PdO in Fm-3m by GGA-PBEsol → volume of the unit cell (8 atoms) 88.54 Å³, volume per atom 11.07 Å³
InRh2La2 in Cmce, orthorhombic by r2SCAN meta-GGA → volume of the unit cell (20 atoms) 476.5 Å³
Ag2B2Se3S in P1, triclinic by r2SCAN meta-GGA → volume of the unit cell 171.1 Å³, number of atoms in the cell 8
HgCd2SSe2 in P1, triclinic by GGA-PBEsol → volume of the unit cell (12 atoms) 325.8 Å³, volume per atom 27.15 Å³